Calculated properties

HSE06 with spin–orbit coupling run on δ-WC, electrons finished: absolute Seebeck coefficient S(T = 600 K) at doping level N = 1e+18 cm⁻³ = 7 μV K⁻¹, absolute Seebeck coefficient S(T = 600 K) at doping level N = 1e+19 cm⁻³ = 7 μV K⁻¹, absolute Seebeck coefficient S(T = 600 K) at doping level N = 1e+20 cm⁻³ = 6 μV K⁻¹, absolute Seebeck coefficient S(T = 600 K) at doping level N = 1e+21 cm⁻³ = -1 μV K⁻¹
r2SCAN with spin–orbit coupling run on Mg3N2 [R-3c], electrons finished: absolute Seebeck coefficient S(T = 600 K) at doping level N = 1e+18 cm⁻³ = -384 μV K⁻¹, absolute Seebeck coefficient S(T = 600 K) at doping level N = 1e+19 cm⁻³ = -196 μV K⁻¹, absolute Seebeck coefficient S(T = 600 K) at doping level N = 1e+20 cm⁻³ = -63 μV K⁻¹
r2SCAN with spin–orbit coupling run on tetragonal BaAu2S2 [I4_1/amd], electrons finished: absolute Seebeck coefficient S(T = 600 K) at doping level N = 1e+18 cm⁻³ = -559 μV K⁻¹, absolute Seebeck coefficient S(T = 600 K) at doping level N = 1e+19 cm⁻³ = -362 μV K⁻¹, absolute Seebeck coefficient S(T = 600 K) at doping level N = 1e+20 cm⁻³ = -176 μV K⁻¹, absolute Seebeck coefficient S(T = 600 K) at doping level N = 1e+21 cm⁻³ = -56 μV K⁻¹
r2SCAN with spin–orbit coupling run on tetragonal ThGeTe [I4/mmm], electrons (remark: The undoped crystal's own electrons and holes change the coefficient by 10 μV/K or more up to 10²¹ per cm³ at 300 K, up to 10²¹ at 600 K and up to 10²¹ at 900 K, and the second set's often at heavier doping and lower temperature too. Those values hang on the overlap, and on giving electrons and holes the same relaxation time. r2SCAN can close a real gap. HSE06 gives these bands no gap) finished: absolute Seebeck coefficient S(T = 600 K) at doping level N = 1e+18 cm⁻³ = -19 μV K⁻¹
HSE06 with spin–orbit coupling run on Mg(H2PO4)2·2H2O [P21/c], electrons finished: absolute Seebeck coefficient S(T = 600 K) at doping level N = 1e+18 cm⁻³ = -493 μV K⁻¹, absolute Seebeck coefficient S(T = 600 K) at doping level N = 1e+19 cm⁻³ = -298 μV K⁻¹, absolute Seebeck coefficient S(T = 600 K) at doping level N = 1e+20 cm⁻³ = -124 μV K⁻¹
r2SCAN with spin–orbit coupling run on tetragonal Cs2In3 [I4/mmm], electrons (remark: The undoped crystal's own electrons and holes change the coefficient by 10 μV/K or more up to 10¹⁹ per cm³ at 300 K, up to 10¹⁹ at 600 K and up to 10²⁰ at 900 K, and the second set's often at heavier doping and lower temperature too. Those values hang on the overlap, and on giving electrons and holes the same relaxation time. r2SCAN can close a real gap. HSE06 gives these bands a gap of 0.16 eV) finished: absolute Seebeck coefficient S(T = 600 K) at doping level N = 1e+18 cm⁻³ = -78 μV K⁻¹, absolute Seebeck coefficient S(T = 600 K) at doping level N = 1e+19 cm⁻³ = -83 μV K⁻¹, absolute Seebeck coefficient S(T = 600 K) at doping level N = 1e+20 cm⁻³ = -77 μV K⁻¹
r2SCAN with spin–orbit coupling run on LaNbO4 [I41/a], electrons finished: absolute Seebeck coefficient S(T = 600 K) at doping level N = 1e+18 cm⁻³ = -811 μV K⁻¹, absolute Seebeck coefficient S(T = 600 K) at doping level N = 1e+19 cm⁻³ = -612 μV K⁻¹, absolute Seebeck coefficient S(T = 600 K) at doping level N = 1e+20 cm⁻³ = -414 μV K⁻¹, absolute Seebeck coefficient S(T = 600 K) at doping level N = 1e+21 cm⁻³ = -215 μV K⁻¹
HSE06 with spin–orbit coupling run on tetragonal Mg2HgZnS4 [I-42m], electrons finished: absolute Seebeck coefficient S(T = 600 K) at doping level N = 1e+18 cm⁻³ = -396 μV K⁻¹, absolute Seebeck coefficient S(T = 600 K) at doping level N = 1e+19 cm⁻³ = -206 μV K⁻¹, absolute Seebeck coefficient S(T = 600 K) at doping level N = 1e+20 cm⁻³ = -68 μV K⁻¹
r2SCAN with spin–orbit coupling run on C2H10Ce2F10N2 [C2/c], holes (remark: The holes are so heavy that they may hop rather than move in bands, which the calculation assumes) finished: absolute Seebeck coefficient S(T = 600 K) at doping level N = 1e+18 cm⁻³ = 838 μV K⁻¹, absolute Seebeck coefficient S(T = 600 K) at doping level N = 1e+19 cm⁻³ = 640 μV K⁻¹, absolute Seebeck coefficient S(T = 600 K) at doping level N = 1e+20 cm⁻³ = 442 μV K⁻¹, absolute Seebeck coefficient S(T = 600 K) at doping level N = 1e+21 cm⁻³ = 245 μV K⁻¹
HSE06 with spin–orbit coupling run on orthorhombic perovskite KCaF3, electrons finished: absolute Seebeck coefficient S(T = 600 K) at doping level N = 1e+18 cm⁻³ = -508 μV K⁻¹, absolute Seebeck coefficient S(T = 600 K) at doping level N = 1e+19 cm⁻³ = -312 μV K⁻¹, absolute Seebeck coefficient S(T = 600 K) at doping level N = 1e+20 cm⁻³ = -135 μV K⁻¹
HSE06 with spin–orbit coupling run on orthorhombic ordered Mg0.5Zn0.5S [Pmc2_1], electrons finished: absolute Seebeck coefficient S(T = 600 K) at doping level N = 1e+18 cm⁻³ = -400 μV K⁻¹, absolute Seebeck coefficient S(T = 600 K) at doping level N = 1e+19 cm⁻³ = -210 μV K⁻¹, absolute Seebeck coefficient S(T = 600 K) at doping level N = 1e+20 cm⁻³ = -69 μV K⁻¹
r2SCAN with spin–orbit coupling run on La2AlN3 [C2/c], electrons finished: absolute Seebeck coefficient S(T = 600 K) at doping level N = 1e+18 cm⁻³ = -663 μV K⁻¹, absolute Seebeck coefficient S(T = 600 K) at doping level N = 1e+19 cm⁻³ = -465 μV K⁻¹, absolute Seebeck coefficient S(T = 600 K) at doping level N = 1e+20 cm⁻³ = -271 μV K⁻¹, absolute Seebeck coefficient S(T = 600 K) at doping level N = 1e+21 cm⁻³ = -104 μV K⁻¹
r2SCAN with spin–orbit coupling run on triclinic C3H10CaCl2N2O4 [P-1], electrons (remark: The electrons are so heavy that they may hop rather than move in bands, which the calculation assumes) finished: absolute Seebeck coefficient S(T = 600 K) at doping level N = 1e+18 cm⁻³ = -762 μV K⁻¹, absolute Seebeck coefficient S(T = 600 K) at doping level N = 1e+19 cm⁻³ = -563 μV K⁻¹, absolute Seebeck coefficient S(T = 600 K) at doping level N = 1e+20 cm⁻³ = -365 μV K⁻¹, absolute Seebeck coefficient S(T = 600 K) at doping level N = 1e+21 cm⁻³ = -170 μV K⁻¹
HSE06 with spin–orbit coupling run on tetragonal AgGaAl4S8 [P-42m], holes finished: absolute Seebeck coefficient S(T = 600 K) at doping level N = 1e+18 cm⁻³ = 711 μV K⁻¹, absolute Seebeck coefficient S(T = 600 K) at doping level N = 1e+19 cm⁻³ = 513 μV K⁻¹, absolute Seebeck coefficient S(T = 600 K) at doping level N = 1e+20 cm⁻³ = 315 μV K⁻¹, absolute Seebeck coefficient S(T = 600 K) at doping level N = 1e+21 cm⁻³ = 122 μV K⁻¹
HSE06 with spin–orbit coupling run on rhombohedral Y2AgF7 [R-3m], holes (remark: The holes are so heavy that they may hop rather than move in bands, which the calculation assumes) finished: absolute Seebeck coefficient S(T = 600 K) at doping level N = 1e+18 cm⁻³ = 796 μV K⁻¹, absolute Seebeck coefficient S(T = 600 K) at doping level N = 1e+19 cm⁻³ = 598 μV K⁻¹, absolute Seebeck coefficient S(T = 600 K) at doping level N = 1e+20 cm⁻³ = 400 μV K⁻¹, absolute Seebeck coefficient S(T = 600 K) at doping level N = 1e+21 cm⁻³ = 212 μV K⁻¹
r2SCAN with spin–orbit coupling run on tetragonal ordered Mg0.5Hg0.5Te [I-42d], electrons finished: absolute Seebeck coefficient S(T = 600 K) at doping level N = 1e+18 cm⁻³ = -323 μV K⁻¹, absolute Seebeck coefficient S(T = 600 K) at doping level N = 1e+19 cm⁻³ = -147 μV K⁻¹, absolute Seebeck coefficient S(T = 600 K) at doping level N = 1e+20 cm⁻³ = -53 μV K⁻¹
HSE06 with spin–orbit coupling run on rhombohedral BiGaO3 [R3c], holes finished: absolute Seebeck coefficient S(T = 600 K) at doping level N = 1e+18 cm⁻³ = 817 μV K⁻¹, absolute Seebeck coefficient S(T = 600 K) at doping level N = 1e+19 cm⁻³ = 618 μV K⁻¹, absolute Seebeck coefficient S(T = 600 K) at doping level N = 1e+20 cm⁻³ = 421 μV K⁻¹, absolute Seebeck coefficient S(T = 600 K) at doping level N = 1e+21 cm⁻³ = 227 μV K⁻¹
r2SCAN with spin–orbit coupling run on LiCaN [Pnma], electrons finished: absolute Seebeck coefficient S(T = 600 K) at doping level N = 1e+18 cm⁻³ = -440 μV K⁻¹, absolute Seebeck coefficient S(T = 600 K) at doping level N = 1e+19 cm⁻³ = -247 μV K⁻¹, absolute Seebeck coefficient S(T = 600 K) at doping level N = 1e+20 cm⁻³ = -90 μV K⁻¹
HSE06 with spin–orbit coupling run on monoclinic Na2Cd(SO4)2 [C2/c], electrons finished: absolute Seebeck coefficient S(T = 600 K) at doping level N = 1e+18 cm⁻³ = -509 μV K⁻¹, absolute Seebeck coefficient S(T = 600 K) at doping level N = 1e+19 cm⁻³ = -313 μV K⁻¹, absolute Seebeck coefficient S(T = 600 K) at doping level N = 1e+20 cm⁻³ = -136 μV K⁻¹
r2SCAN with spin–orbit coupling run on tetragonal La2O2Te [I4/mmm], holes finished: absolute Seebeck coefficient S(T = 600 K) at doping level N = 1e+18 cm⁻³ = 668 μV K⁻¹, absolute Seebeck coefficient S(T = 600 K) at doping level N = 1e+19 cm⁻³ = 472 μV K⁻¹, absolute Seebeck coefficient S(T = 600 K) at doping level N = 1e+20 cm⁻³ = 291 μV K⁻¹, absolute Seebeck coefficient S(T = 600 K) at doping level N = 1e+21 cm⁻³ = 141 μV K⁻¹
r2SCAN with spin–orbit coupling run on rhombohedral MgZrO3 [R-3], electrons finished: absolute Seebeck coefficient S(T = 600 K) at doping level N = 1e+18 cm⁻³ = -833 μV K⁻¹, absolute Seebeck coefficient S(T = 600 K) at doping level N = 1e+19 cm⁻³ = -635 μV K⁻¹, absolute Seebeck coefficient S(T = 600 K) at doping level N = 1e+20 cm⁻³ = -436 μV K⁻¹, absolute Seebeck coefficient S(T = 600 K) at doping level N = 1e+21 cm⁻³ = -235 μV K⁻¹
HSE06 with spin–orbit coupling run on tetragonal MgBeTe2 [P-4m2], electrons finished: absolute Seebeck coefficient S(T = 600 K) at doping level N = 1e+18 cm⁻³ = -613 μV K⁻¹, absolute Seebeck coefficient S(T = 600 K) at doping level N = 1e+19 cm⁻³ = -416 μV K⁻¹, absolute Seebeck coefficient S(T = 600 K) at doping level N = 1e+20 cm⁻³ = -226 μV K⁻¹, absolute Seebeck coefficient S(T = 600 K) at doping level N = 1e+21 cm⁻³ = -83 μV K⁻¹
r2SCAN with spin–orbit coupling run on α-PbO2-type GeO2, holes finished: absolute Seebeck coefficient S(T = 600 K) at doping level N = 1e+18 cm⁻³ = 833 μV K⁻¹, absolute Seebeck coefficient S(T = 600 K) at doping level N = 1e+19 cm⁻³ = 635 μV K⁻¹, absolute Seebeck coefficient S(T = 600 K) at doping level N = 1e+20 cm⁻³ = 438 μV K⁻¹, absolute Seebeck coefficient S(T = 600 K) at doping level N = 1e+21 cm⁻³ = 254 μV K⁻¹
HSE06 with spin–orbit coupling run on monoclinic Ti(CO3)2 [P2_1/c], electrons finished: absolute Seebeck coefficient S(T = 600 K) at doping level N = 1e+18 cm⁻³ = -580 μV K⁻¹, absolute Seebeck coefficient S(T = 600 K) at doping level N = 1e+19 cm⁻³ = -383 μV K⁻¹, absolute Seebeck coefficient S(T = 600 K) at doping level N = 1e+20 cm⁻³ = -196 μV K⁻¹, absolute Seebeck coefficient S(T = 600 K) at doping level N = 1e+21 cm⁻³ = -69 μV K⁻¹
HSE06 with spin–orbit coupling run on tetragonal NbP [I4_1md], holes finished: absolute Seebeck coefficient S(T = 600 K) at doping level N = 1e+18 cm⁻³ = -10 μV K⁻¹, absolute Seebeck coefficient S(T = 600 K) at doping level N = 1e+19 cm⁻³ = -5 μV K⁻¹, absolute Seebeck coefficient S(T = 600 K) at doping level N = 1e+20 cm⁻³ = 36 μV K⁻¹, absolute Seebeck coefficient S(T = 600 K) at doping level N = 1e+21 cm⁻³ = 55 μV K⁻¹
r2SCAN with spin–orbit coupling run on rock-salt PbTe, electrons (remark: The undoped crystal's own electrons and holes change the coefficient by 10 μV/K or more up to 10¹⁸ per cm³ at 300 K, up to 10¹⁹ at 600 K and up to 10¹⁹ at 900 K, and the second set's often at heavier doping and lower temperature too. Those values hang on the gap, and on giving electrons and holes the same relaxation time. r2SCAN usually makes a gap too narrow. HSE06 gives these bands a gap of 0.19 eV) finished: absolute Seebeck coefficient S(T = 600 K) at doping level N = 1e+18 cm⁻³ = -51 μV K⁻¹, absolute Seebeck coefficient S(T = 600 K) at doping level N = 1e+19 cm⁻³ = -150 μV K⁻¹, absolute Seebeck coefficient S(T = 600 K) at doping level N = 1e+20 cm⁻³ = -87 μV K⁻¹
r2SCAN with spin–orbit coupling run on hexagonal YRh3Si2 [P6/mmm], holes (remark: The undoped crystal's own electrons and holes change the coefficient by 10 μV/K or more up to 10²¹ per cm³ at 300 K, up to 10²¹ at 600 K and up to 10²¹ at 900 K, and the second set's often at heavier doping and lower temperature too. Those values, of which some even have their sign reversed, hang on the overlap, and on giving electrons and holes the same relaxation time. HSE06 gives these bands no gap) finished: absolute Seebeck coefficient S(T = 600 K) at doping level N = 1e+18 cm⁻³ = -6 μV K⁻¹, absolute Seebeck coefficient S(T = 600 K) at doping level N = 1e+19 cm⁻³ = -5 μV K⁻¹, absolute Seebeck coefficient S(T = 600 K) at doping level N = 1e+20 cm⁻³ = -5 μV K⁻¹, absolute Seebeck coefficient S(T = 600 K) at doping level N = 1e+21 cm⁻³ = -2 μV K⁻¹
HSE06 with spin–orbit coupling run on InBF4 [Pmn21], electrons finished: absolute Seebeck coefficient S(T = 600 K) at doping level N = 1e+18 cm⁻³ = -676 μV K⁻¹, absolute Seebeck coefficient S(T = 600 K) at doping level N = 1e+19 cm⁻³ = -478 μV K⁻¹, absolute Seebeck coefficient S(T = 600 K) at doping level N = 1e+20 cm⁻³ = -285 μV K⁻¹, absolute Seebeck coefficient S(T = 600 K) at doping level N = 1e+21 cm⁻³ = -117 μV K⁻¹
HSE06 with spin–orbit coupling run on monoclinic Au2AsP2 [C2/m], electrons finished: absolute Seebeck coefficient S(T = 600 K) at doping level N = 1e+18 cm⁻³ = -34 μV K⁻¹, absolute Seebeck coefficient S(T = 600 K) at doping level N = 1e+19 cm⁻³ = -69 μV K⁻¹, absolute Seebeck coefficient S(T = 600 K) at doping level N = 1e+20 cm⁻³ = -61 μV K⁻¹
r2SCAN with spin–orbit coupling run on orthorhombic Ga4BiAs3 [Amm2], holes (remark: The undoped crystal's own electrons and holes change the coefficient by 10 μV/K or more up to 10¹⁹ per cm³ at 300 K, up to 10²⁰ at 600 K and up to 10²⁰ at 900 K, and the second set's often at heavier doping and lower temperature too. Those values, of which some even have their sign reversed, hang on the overlap, and on giving electrons and holes the same relaxation time. r2SCAN can close a real gap. HSE06 gives these bands a gap of 0.04 eV) finished: absolute Seebeck coefficient S(T = 600 K) at doping level N = 1e+18 cm⁻³ = -17 μV K⁻¹, absolute Seebeck coefficient S(T = 600 K) at doping level N = 1e+19 cm⁻³ = 13 μV K⁻¹, absolute Seebeck coefficient S(T = 600 K) at doping level N = 1e+20 cm⁻³ = 101 μV K⁻¹, absolute Seebeck coefficient S(T = 600 K) at doping level N = 1e+21 cm⁻³ = 33 μV K⁻¹
r2SCAN with spin–orbit coupling run on LiInP2O7 [P21], holes (remark: The holes are so heavy that they may hop rather than move in bands, which the calculation assumes) finished: absolute Seebeck coefficient S(T = 600 K) at doping level N = 1e+18 cm⁻³ = 812 μV K⁻¹, absolute Seebeck coefficient S(T = 600 K) at doping level N = 1e+19 cm⁻³ = 613 μV K⁻¹, absolute Seebeck coefficient S(T = 600 K) at doping level N = 1e+20 cm⁻³ = 415 μV K⁻¹, absolute Seebeck coefficient S(T = 600 K) at doping level N = 1e+21 cm⁻³ = 214 μV K⁻¹
r2SCAN with spin–orbit coupling run on dolomite-type MgSn(BO3)2, holes finished: absolute Seebeck coefficient S(T = 600 K) at doping level N = 1e+18 cm⁻³ = 877 μV K⁻¹, absolute Seebeck coefficient S(T = 600 K) at doping level N = 1e+19 cm⁻³ = 678 μV K⁻¹, absolute Seebeck coefficient S(T = 600 K) at doping level N = 1e+20 cm⁻³ = 480 μV K⁻¹, absolute Seebeck coefficient S(T = 600 K) at doping level N = 1e+21 cm⁻³ = 282 μV K⁻¹